[r2SCAN] CaF₇RbZr in No. 63: density of states effective mass for electrons = 12 m₀, effective DOS Nc (T = 300 K) = 1e+21 cm⁻³, energy difference between the first and second conduction bands = 0.00 eV, hole effective mass = 9.9 m₀, density-of-states mass md* for holes = 14 m₀, 300 K effective density of valence-band states NV = 1.4e+21 cm⁻³
[r2SCAN+U] KO₈V₄ in No. 12: Pugh ratio (K/G) = 2.59, longitudinal wave velocity = 7.23 km s⁻¹, S-wave velocity VS = 3.65 km s⁻¹, average sound velocity = 4.09 km s⁻¹, θD = 544 K, lower limit of lattice thermal conductivity = 1.6 W/m-K
[r2SCAN+rVV10 with HSE06 band edges] B1 NdSb(100) contact to B1 CdO(100) (remark: this method failed a lab check: a barrier's change between two metals on one substrate; 4f levels left out): electron Schottky barrier = -0.916 eV, hole Schottky barrier = 1.79 eV
[r2SCAN+rVV10] zinc blende gallium nitride: bulk elastic modulus = 200 GPa [measured: GaN (hexagonal, P63mc): bulk modulus 188 GPa]